{"compound": "Sn3Ir2Te3", "space_group": "R-3", "method": "hybrid DFT (HSE06)", "calculated lowest direct bandgap [eV]": 0.59}
{"compound": "LaO3H3", "space_group": "C2/m", "method": "hybrid DFT (HSE06)", "calculated lowest direct bandgap [eV]": 5.30, "ρ [g/cc]": 4.36, "decomposition energy ΔEd (compound minus competing phases) [meV/atom]": 114, "expt.": "LaO3H3 (hexagonal, P63/m): density 4.45 g/cm³"}
{"compound": "IOF3", "space_group": "P212121", "method": "HSE06+D3", "calculated lowest direct bandgap [eV]": 5.04, "ρ [g/cc]": 4.18, "decomposition energy ΔEd (compound minus competing phases) [meV/atom]": 4}
{"compound": "tetragonal Ag2SrSiS4", "space_group": "I-42m", "method": "hybrid DFT (HSE06)", "calculated lowest direct bandgap [eV]": 2.34}
{"compound": "cubic CuTl3I4", "space_group": "I-43m", "method": "hybrid DFT (HSE06)", "calculated lowest direct bandgap [eV]": 2.28}
{"compound": "monoclinic InSc2Cl5F2", "space_group": "C2/m", "method": "r2SCAN+rVV10", "calculated lowest direct bandgap [eV]": 2.47}
{"compound": "orthorhombic Cs2Te3", "space_group": "Immm", "method": "hybrid DFT (HSE06)", "calculated lowest direct bandgap [eV]": 1.34}
{"compound": "monoclinic Mn2O3", "space_group": "C2/c", "method": "r2SCAN+U", "calculated lowest direct bandgap [eV]": 1.15, "expt.": "Mn2O3 (ζ, perovskite, P-1): band gap 0.45 eV (direct)"}